monoclinic rubidium yttrium zirconium sulfide Rb3Y2ZrS6 [#12] by r2SCAN+rVV10 → reflectance (450 nm) 18 %, reflectance (550 nm) 16 %, reflectance (633 nm) 14 %, reflectance (650 nm) 13 %
orthorhombic La-Pd-Al compound LaPd5Al2 [#71] by r2SCAN → reflectance (450 nm) 59 %, reflectance (550 nm) 57 %, reflectance (633 nm) 56 %, reflectance (650 nm) 57 %
rhombohedral Sc-Rh-Pt-Zn compound Sc4Rh2PtZn [#166] by r2SCAN → reflectance (450 nm) 29 %, reflectance (550 nm) 41 %, reflectance (633 nm) 54 %, reflectance (650 nm) 56 %
hexagonal strontium zinc aluminum silicide Sr4Zn2AlSi5 [#187] by r2SCAN → reflectance (450 nm) 37 %, reflectance (550 nm) 33 %, reflectance (633 nm) 34 %, reflectance (650 nm) 36 %
Zr2MoAl [P4/mmm] by r2SCAN → reflectance (450 nm) 59 %, reflectance (550 nm) 52 %, reflectance (633 nm) 52 %, reflectance (650 nm) 52 %
tetragonal Ba2SrSbN [#123] by r2SCAN+rVV10 → reflectance (450 nm) 31 %, reflectance (550 nm) 30 %, reflectance (633 nm) 30 %, reflectance (650 nm) 30 %
cubic zinc indium selenide ZnIn5Se8 [#216] by r2SCAN+rVV10 → reflectance (450 nm) 30 %, reflectance (550 nm) 25 %, reflectance (633 nm) 22 %, reflectance (650 nm) 21 %
cubic Hf-Cr-Ir compound Hf2CrIr [#225] by r2SCAN → reflectance (450 nm) 50 %, reflectance (550 nm) 52 %, reflectance (633 nm) 51 %, reflectance (650 nm) 51 %
monoclinic Zr4PTe4 [#12] by r2SCAN+rVV10 → reflectance (450 nm) 41 %, reflectance (550 nm) 47 %, reflectance (633 nm) 49 %, reflectance (650 nm) 49 %
tetragonal ordered Mg0.5Zn0.5In7 [#123] by r2SCAN → reflectance (450 nm) 91 %, reflectance (550 nm) 91 %, reflectance (633 nm) 91 %, reflectance (650 nm) 91 %
orthorhombic Sc-Mg compound Sc3Mg13 [#38] by r2SCAN → reflectance (450 nm) 62 %, reflectance (550 nm) 68 %, reflectance (633 nm) 70 %, reflectance (650 nm) 71 %
tetragonal Ni6GeAs [#123] by r2SCAN → reflectance (450 nm) 56 %, reflectance (550 nm) 66 %, reflectance (633 nm) 71 %, reflectance (650 nm) 72 %